DFT results

- VCoO3 [P-1, #2]: r2SCAN+U second-order elastic constant C44 66.9 GPa, second-order elastic constant C55 61.2 GPa, second-order elastic constant C66 98.0 GPa, second-order elastic constant C14 -5.6 GPa, second-order elastic constant C15 15.0 GPa, second-order elastic constant C16 0.6 GPa